Calculated properties

| formula | space group | system | functional | remark | result |
|---|---|---|---|---|---|
| monoclinic PuNaO$_{2}$ | C2/c | - | r2SCAN shifted to the HSE06 gap | - | refractive index at 589 nm in a direction 21° from the a axis 2.39; n (λ = 589 nm, E at 20° to b) 2.82; refractive index at 589 nm at 57° to the c axis 3.22 |
| cubic BiBaO$_{3}$ | Pm$\bar{3}$m | - | r2SCAN meta-GGA | - | partial DOS of Ba 5d states at E$_{F}$ per eV and Ba atom 0.002; partial DOS of Bi 6s states at E$_{F}$ per eV and Bi atom 0.21; partial DOS of Bi 6p states at E$_{F}$ per eV and Bi atom 0.056; partial DOS of O 2p states at E$_{F}$ per eV and O atom 0.16 |
| interface between aluminum(001) and disilicon dinitride oxide (110) | - | - | r2SCAN+rVV10 with HSE06 band edges | - | electron barrier height 4.02 eV |
| triclinic V$_{5}$BiO$_{10}$ | P1 | - | r2SCAN+U | not an altermagnet | degree of spin polarisation of a current flowing in the best direction 0.00 %; maximal altermagnetic spin-splitting energy 0.00 eV; average altermagnetic spin splitting 0.000 eV |
| monoclinic RhCoV$_{2}$Ge$_{2}$ | Pm | - | r2SCAN meta-GGA | - | per-atom electron population of the occupied V(3d) states 3.8; vanadium 3d band centre (filled states only, valence band top at zero) -1.63 eV; per-atom electron population of the occupied Co(3d) states 7.9; cobalt 3d band centre (filled states only, valence band top at zero) -1.99 eV; per-atom electron population of the occupied Rh(4d) states 8.3; rhodium 4d band centre (filled states only, valence band top at zero) -3.28 eV |
| 1L molybdenum ditelluride/iridium ditelluride interface | - | - | r2SCAN+rVV10 | - | interface distance d 3.50 Å; contact work function 5.13 eV |
| MnHC2O3 | P21/c | at 300 K | r2SCAN meta-GGA | - | 100 × F$_{cubic}$/F$_{harmonic}$ at classical thermal displacements 15 |
| Zn(C2NF3)2(AsF6)2 | P21/c | - | r2SCAN+rVV10 | - | average QTAIM charge of Zn 1.53 e; average QTAIM charge of C 1.66 e; average QTAIM charge of As 3.26 e; average QTAIM charge of N -1.27 e; average QTAIM charge of F -0.68 e |
| Li3AsSSe3 | Cm | - | r2SCAN meta-GGA | doubtful: it includes the strain energy of another functional's geometry | E$_{f}$ -0.86 eV/atom |
| rhombohedral PdYbF$_{6}$ | R$\bar{3}$ | - | r2SCAN meta-GGA | - | effective density of states at the valence band edge at 300 K 1e+20 per cm³; energy separation to the next valence band of the same spin 0.56 eV; energy separation between the spin-up and spin-down valence-band maxima 1.14 eV |
| orthorhombic InLi$_{2}$BS$_{4}$ | Aem2 | - | PET-MAD-S 1.6 (machine-learned potential) | - | aggregate shear-wave velocity V$_{S}$ 2.919 km/s; Debye temperature Θ$_{D}$ from the average sound velocity 362.4 K |
| (Ta$_{2}$O$_{5}$)$_{0.432}$(Al$_{2}$O$_{3}$)$_{0.263}$(ZrO$_{2}$)$_{0.305}$ glass | - | - | r2SCAN+rVV10 | a learned potential made the glass | ion-clamped dielectric constant 3.94; static dielectric constant 15.6 |
| β-SrCN2 | R-3m | (10-10) surface, 6.8 Å film | r2SCAN meta-GGA | - | surface energy 0.91 J/m2 |
| Sr2CuO2(CO3) | I4/m | - | r2SCAN shifted to the HSE06 gap | - | RI (long-wavelength limit) 1.94; high-frequency relative permittivity 3.78; refractive index at 589 nm 2.05; birefringence in the long-wavelength limit 0.270; birefringence (λ = 589 nm) 0.395; Abbe number V$_{d}$ 9.4 |
| (001) triclinic ZrHf$_{7}$O$_{16}$ surface | P1 | 2 O termination above 2 O and HfZr, from the bulk band edges | r2SCAN meta-GGA | - | VBM depth below vacuum 7.99 eV |
| (101) tetragonal InZr$_{6}$Sc surface | P4/mmm | half a plane of Zr termination above ZrIn | r2SCAN meta-GGA | - | work function 3.45 eV |